Within DFT-r2SCAN, CaAg3O(PO4)3 (P21/m) is found to have an energy above hull (E_hull) of 102 meV atom⁻¹, a crystal binding energy relative to isolated atoms of 4.52 eV/atom, an electronic density of states at the Fermi level N(EF) of 0.15 per eV per atom, a bare Sommerfeld coefficient of 7.0 mJ/(mol K²) and a mass density of 4.32 g cm⁻³.
Within PBEsol+DMFT, Co2YSi2 (No. 139) (P = 5 GPa) is found to have an electronic heat capacity coefficient of 7.670 mJ/(mol K²).
Within DFT-r2SCAN, osmium monoboride (OsB) (No. 187) is found to have a lowest zone-center optical phonon frequency (negative if imaginary) of 568.3 1/cm, an average linear thermal expansion coefficient at 300 K of 4.370 ×10⁻⁶ K⁻¹, a basal-plane linear expansion coefficient α⊥ at 300 K of 4.550 ×10⁻⁶ K⁻¹, a CTE ∥ c at 300 K of 4.012 ×10⁻⁶ K⁻¹, a thermodynamic Grüneisen parameter γth at 300 K of 1.674 and an isobaric heat capacity Cp at T = 300 K of 37.10 J/(mol K).
Within DFT-r2SCAN, Ir2ZrScCa (No. 119) is found to have an energy above hull (E_hull) of 56 meV atom⁻¹, a crystal binding energy relative to isolated atoms of 5.99 eV/atom, an electronic density of states at the Fermi level N(EF) of 0.49 per eV per atom, a bare Sommerfeld coefficient of 5.80 mJ/(mol K²), a mass density of 8.48 g cm⁻³ and a formation energy with SOC of -0.766 eV/atom.